Computed values

According to PET-OMat-S (machine-learned potential), tetragonal AgRhCa2N [P4/mmm] has a bulk modulus K of 73 GPa. According to r2SCAN with spin–orbit coupling, Ni3Pt2 [Pm] has a MAE density of 1.36 MJ/m³, a magnetic anisotropy ΔE of 0.18 meV per magnetic atom, a μ₀H_K of 5.9 T, a κ (magnetic hardness) of 2.24, a theoretical maximum energy product of 68 kJ/m³ and a magnetization due to electron spin of 0.58 T. According to r2SCAN+rVV10, cubic Na3PTe4 [I-43m] has an interband ε_2 at 0.5 eV of 0.12, an interband ε_2 at 0.75 eV of 0.16, an interband ε_2 at 1 eV of 0.23, an interband ε_2 at 1.25 eV of 0.33, an interband ε_2 at 1.5 eV of 0.51 and an interband ε_2 at 2 eV of 2.4. According to r2SCAN with HSE06 band edges, an As dopant on a Si site in monoclinic K6Si2O7 [P2_1/c] has a full width at half maximum of the emission band at room temperature for hole capture at charge -1 of 0.72 eV. At the r2SCAN+U level, monoclinic Li2Cu3Se4O14 [C2/c] shows a 3d orbital population per Cu atom (occupied states) of 9.2, a centroid of the occupied Cu 3d PDOS (E_VBM = 0) of -2.95 eV, a 4p orbital population per Se atom (occupied states) of 1.8, a centroid of the occupied Se 4p PDOS (E_VBM = 0) of -5.02 eV, a 2p orbital population per O atom (occupied states) of 4.9 and a centroid of the occupied O 2p PDOS (E_VBM = 0) of -2.60 eV. At the r²SCAN level, a neutral Ni-site vacancy (site 4 of 4) in tetragonal SnNi9Cr2 [P4/mmm] (supercell size: 48 atoms, reference: pure elements) shows a defect formation energy of 1.3 eV. According to r²SCAN, tetragonal AuNiMn2N [P4/mmm] has a Ni–N nearest-neighbor distance of 1.91 Å, a Mn–N nearest-neighbor distance of 2.01 Å and a Mn–Au nearest-neighbor distance of 2.77 Å. According to r2SCAN+U+rVV10, orthorhombic CuK2Br2Cl2 [Fmmm] has a calculated E_gap of 1.2 eV. At the r2SCAN+rVV10 level, triclinic C11H8BrNO3 [P-1] shows a band gap pressure coefficient of -33.4 meV/GPa, a calculated band gap volume deformation potential of 0.44 eV, a calculated V(∂E_g^dir/∂V) of 0.50 eV and a K of 13.2 GPa. At the r²SCAN level, monoclinic Ag4CuPd [C2/m] shows a Pd 4d partial density of states at the Fermi level per eV per Pd atom of 0.25, a Cu 3d partial density of states at the Fermi level per eV per Cu atom of 0.074 and an Ag 4d partial density of states at the Fermi level per eV per Ag atom of 0.045. At the r2SCAN+rVV10 level, monolayer BiOCl on Bi(0001) shows a rigid work of separation of 0.267 J/m^2, a height of the monolayer above the substrate surface of 2.955 Å, a contact work function of 4.137 eV and a ΔE_vac on adding the sheet of 0.338 eV. According to r²SCAN, rhombohedral ZnSnB2O6 [R-3] has a 298 K rms displacement ⟨u_c²⟩^(1/2) of zinc atoms of 0.077 Å, an rms displacement of Zn perpendicular to c at 298 K of 0.075 Å, a 298 K rms displacement ⟨u_c²⟩^(1/2) of tin atoms of 0.061 Å, an rms displacement of Sn perpendicular to c at 298 K of 0.055 Å, a 298 K rms displacement ⟨u_c²⟩^(1/2) of boron atoms of 0.074 Å and an rms displacement of B perpendicular to c at 298 K of 0.063 Å. At the r2SCAN with HSE06 band edges level, a Fe dopant on a Ta site in hexagonal Ta6Sr3Si4O26 [P-62m] (at the defect's most favorable μ limit) (remark: further charges may be stable) shows a defect formation energy E^f for a mid-gap Fermi level of 1.47 eV. According to HSEsol, orthorhombic SnCu3Li5Na6Te9 [C222_1] has a ΔH_f of -0.8 eV atom⁻¹. At the r²SCAN level, orthorhombic VCdNaO4 [Cmcm] shows a ΔE_hull of 0.0 meV atom⁻¹, a cohesive energy E_c of 4.80 eV atom⁻¹ and a density of 4.44 g/cm^3. At the LDA level, cubic RuVLiSi [F-43m] shows a ΔH_f of -0.5 eV atom⁻¹. According to HSE06+D3, hexagonal dicopper sulfide (Cu2S) [P6_3/mmc] has a net magnetization of 0.0 μB per atom. According to HSE06, a Si dopant on an Al site neighboring a C dopant on an O site in α-aluminium oxide has a pairing energy (> 0 is attractive) for E_F = E_v + E_g/2 of 1.47 eV and a pairing energy (> 0 is attractive) for neutral pair from neutral constituents of 5.37 eV. At the r²SCAN level, the (010) surface of SnSiO3 [P2/c] (ending in Sn2O2 (out of Sn2O6) over 4 O (out of Sn2O6) and 2 Si, from the bulk band edges) shows a surface ionization potential of 5.9 eV. At the r2SCAN with HSE06 band edges level, a F-on-O antisite in monoclinic WBaTeO5F2 [P2_1/c] (at (0.41, 0.25, 0.99), Wyckoff 4e, for the growth condition that minimizes the defect's E_f) (remark: further charges may be stable) shows a defect formation energy of the +1 charge state for E_F at the valence band edge of -2.04 eV. According to r2SCAN+rVV10, rhombohedral AgSr2P [R-3m] has a B/G of 1.70, a longitudinal sound velocity of 3.63 km s⁻¹, a transverse elastic wave velocity v_t of 2.08 km s⁻¹, an average acoustic velocity of 2.31 km s⁻¹, a Debye characteristic temperature of 216 K and a minimum lattice thermal conductivity of 0.43 W m-1 K-1. At the r²SCAN level, tetragonal Ga4AuNi5 [P4/mmm] shows a 4p orbital population per Ga atom (occupied states) of 2.4 and an occupied Ga 4p band center relative to the Fermi level of -4.74 eV. According to MACE-MPA-0 (machine-learned potential), rhombohedral Ni3TiSi8 [R-3m] has a Hill shear modulus of 54.96 GPa, a VRH-averaged elastic modulus E of 146.0 GPa, an elastic modulus C11 of 212.4 GPa, an elastic modulus C12 of 109.7 GPa, an elastic modulus C13 of 103.1 GPa and an elastic modulus C33 of 217.9 GPa. At the r²SCAN level, tetragonal GaInRh2Fe2Ti2 [P-4m2] shows a ⟨q_Bader⟩(Ti) of 1.37 e, a ⟨q_Bader⟩(Fe) of -0.17 e, a ⟨q_Bader⟩(Rh) of -1.29 e, a ⟨q_Bader⟩(In) of 0.06 e and a ⟨q_Bader⟩(Ga) of 0.11 e. At the HSE06 level, a Cd-on-Ba antisite in monoclinic Cd2Cu2Ba2S5 [C2/m] shows a charge-state transition level (+/0) referenced to the VBM of 0.04 eV, a charge-state transition level (+/0) under the CBM of 2.16 eV, a charge-state transition level (0/−) referenced to the VBM of 1.70 eV, a charge-state transition level (0/−) under the CBM of 0.50 eV, a charge-state transition level (−/2−) referenced to the VBM of 1.83 eV and a charge-state transition level (−/2−) under the CBM of 0.36 eV. At the r2SCAN+rVV10 level, the (110) face of cubic ordered Ga0.25Al0.75Sb [P-43m] (GaAlSb2-terminated, with Al2Sb2 beneath, from the bulk band edges) shows a surface electron affinity χ of 4.2 eV. According to r²SCAN, monoclinic TiBaGe2O7 [C2] has a vib. free energy (50 K) of 70 meV atom⁻¹, a vib. free energy (100 K) of 68 meV atom⁻¹, a vib. free energy (200 K) of 59 meV atom⁻¹, a vib. free energy (298 K) of 42 meV atom⁻¹, a vib. free energy (600 K) of -45 meV atom⁻¹ and a vib. free energy (1000 K) of -214 meV atom⁻¹. According to r²SCAN, S in place of Si at the interface of SiO2 on Si(111), abrupt model (1.95×10¹⁴ per cm²) (remark: another sort of site lies lower; energies inside the oxide are probably several eV too high; a lone dopant may differ; an idealized interface; this method failed its lab check) has an E(Si site, interior of Si) − E(main interface site) of 0.69 eV, an energy change on moving the solute from the main interface site to a substitutional site in the 6th Si atomic layer of 0.66 eV, an energy for Si-site substitution in the third atomic layer of Si with respect to the main interfacial site of 0.67 eV, an energy difference ΔE (substitutional site in the 2nd Si atomic plane minus main interfacial site) of 0.00 eV, a relative energy when substituting for Si in the first Si atomic layer (main interface site = 0) of 0.85 eV and a substitutional site energy on the O site at the interface, relative to the main interface site of -1.68 eV. At the r²SCAN level, stannite InZn2CuSe4 shows a Cu–Se nearest-neighbor distance of 2.41 Å, a Zn–Se nearest-neighbor distance of 2.47 Å and an In–Se nearest-neighbor distance of 2.60 Å. At the r²SCAN level, tetragonal ZnPt3Mg4 [I4/mmm] shows a ⟨V_Bader⟩(Mg) of 5.3 Å³, a ⟨V_Bader⟩(Pt) of 28.5 Å³ and a ⟨V_Bader⟩(Zn) of 19.6 Å³. According to r²SCAN, V3CoNi4 [I4/mmm] has a reflectance at 450 nm of 63 %, a reflectance at 550 nm of 63 %, a reflectance at 633 nm of 64 % and a reflectance at 650 nm of 64 %. At the optB88-vdW level, Na4In2PSb [Amm2] shows a DOS near E_F (about ±0.2 eV) of 0.490 states/eV per atom.